DFT results

When Sc2Ti2O5Se2 (I4/mmm) is calculated with r²SCAN, the mean longitudinal polar phonon is 63 meV.
We ran TASK on RhPtPdSn (Pmmm, orthorhombic) and found that its density of states within about 0.4 eV of the Fermi level is 0.736 states/eV per atom.
We ran HSE06+BSE on LaTaO4 (lanthanum tantalate) (I41/a, tetragonal) (remark: doubtful) and found that its binding energy of the lowest direct exciton is 0.855 eV, its energy of the lowest bright exciton is 5.728 eV and its refractive index at 589 nm with excitons is 2.113.
We ran PBEsol on Si4GeSn3 (P-43m, cubic) and found that its lowest optical phonon at the zone centre (negative if imaginary) is 65.42 cm⁻¹.
When Mg3Sn5 (Cmmm, orthorhombic) is calculated with r²SCAN, the width of hyperbolic range is 0.00 eV and the mean interband ε2 from 800 to 2500 nm is 69.
We ran r²SCAN+rVV10 with HSE06 band edges on the tetragonal Sn (100)/orthorhombic SiS2 (010) contact (remark: this method failed a lab check: a barrier's change between two metals on one substrate) and found that its electron barrier is 1.11 eV and its hole barrier is 2.77 eV.
We ran r²SCAN + SOC on holes in verbeekite (palladium diselenide) (remark: The undoped crystal's own electrons and holes change the coefficient by 10 μV/K or more up to 10¹⁹ per cm³ at 300 K, up to 10²⁰ at 600 K and up to 10²¹ at 900 K, and the second set's often at heavier doping and lower temperature too. Those values, of which some even have their sign reversed, hang on the gap, and on giving electrons and holes the same relaxation time. r2SCAN usually makes a gap too narrow. HSE06 gives these bands a gap of 0.71 eV) and found that its highest power factor over relaxation time (300 K) is 44 ×10¹⁰ W/(m K² s), its highest power factor over relaxation time (600 K) is 94 ×10¹⁰ W/(m K² s) and its highest power factor over relaxation time (900 K) is 110 ×10¹⁰ W/(m K² s).
We ran r²SCAN+rVV10 shifted to the HSE06 gap on AgHg2InBr4 (P1, triclinic) and found that its refractive index at long wavelengths is 2.36, its electronic permittivity is 5.58, its refractive index at 589 nm is 2.51, its birefringence at long wavelengths is 0.421, its birefringence at 589 nm is 0.404 and its onset of direct absorption at 1 per μm is 1.54 eV.
When tetragonal MgF2 (101) on top of hexagonal CdBr2 (0001) [4H polytype] is calculated with r²SCAN+rVV10, the work of separation is 0.201 J/m², the shortest distance across is 3.02 Å and the interface dipole is 0.370 eV.
When K4Ta2S11 (P-1, triclinic) is calculated with HSE06, the theoretical least direct gap is 2.63 eV, the theoretical band gap with spin-orbit coupling is 2.60 eV and the theoretical least direct gap with spin-orbit coupling is 2.62 eV.
We ran r²SCAN+rVV10 with HSE06 band edges on cubic YN (100) with a rhombohedral Ga2O3 (10-11) overlayer and found that its valence offset (film less substrate) is -2.38 eV and its conduction offset (film less substrate) is 1.19 eV.
When LaAc4S5 (I4/m, tetragonal) is calculated with r²SCAN+rVV10, the states at Fermi level with spin-orbit coupling is 0.54 per eV per atom.
We ran BLYP on Au2AgZn (P4/mmm) (at 3 GPa) and found that its volume is 17.7 Å³/atom.
When BaMg3(CO3)4 (R32) is calculated with r²SCAN, the shear modulus is 41.6 GPa, the Young's modulus is 109 GPa, the Poisson ratio is 0.31, the density is 3.43 g/cm³, the hydrostatic bulk modulus is 92.9 GPa and the universal anisotropy index is 0.97.
We ran r²SCAN+rVV10 and r²SCAN on CuInSe2 (copper indium diselenide) (I-42m, tetragonal) and found that its largest longitudinal e is 0.01 C/m², its size of hydrostatic d is 0.0 pC/N, its largest thickness coupling k2 is 0.0 %, its largest shear thickness coupling k2 is 0.2 %, its largest clamped film e31f is 0.05 C/m² and its largest harvesting figure is 0.03 GPa.
When FeVO3 (P21/c, monoclinic) is calculated with r²SCAN+U, the electron mass (along b) is 7.8 m_e, the electron mass (at 11° from the normal to the bc plane) is 11 m_e and the electron mass (at 11° from c) is 19 m_e.